Simulation summary

Ni6Cu3InGa2 in P-3m1; r²SCAN; bulk modulus B0 173 GPa
trigonal barium zinc niobate in P-3m1, trigonal, conduction electrons; HSE06+SOC; S (300 K, doping 1e+18 cm⁻³) -508 μV K⁻¹; S (300 K, doping 1e+19 cm⁻³) -316 μV K⁻¹; S (300 K, doping 1e+20 cm⁻³) -162 μV K⁻¹; S (300 K, doping 1e+21 cm⁻³) -102 μV K⁻¹
monoclinic NpTe2Br2 in C2/m, monoclinic; r²SCAN+rVV10; occupied Te 5p band center relative to the valence band maximum -2.28 eV; occupation n_4p per Br atom 5.3; occupied Br 4p band center relative to the valence band maximum -2.95 eV
C19H16F4O in P-1; r²SCAN+rVV10; energy above the convex hull 277 meV/atom; E_coh 4.98 eV per atom; density 1.46 g/cm3